Computed values

Task: estimate the r²SCAN result for tetragonal Ga4Pt3Cs (#123).
Answer: unit cell volume (8 atoms) 184.2 Å³

Q: What does r²SCAN give for Er2Mo2C3 (C2/m)?
A: The volume of the unit cell (14 atoms) is 202.6 Å³.

Q: What does PET-MAD-S 1.6 (machine-learned potential) give for rhombohedral Pd5SiSn (#160)?
A: The cell volume V (hexagonal axes) is 348.2 Å³, the number of atoms in the cell is 21 and the volume per atom is 16.58 Å³.

Q: What does r²SCAN give for Sr3LaRu2Ta2O12 (P-1)?
A: The unit cell volume is 507.2 Å³ and the number of formula units Z is 2.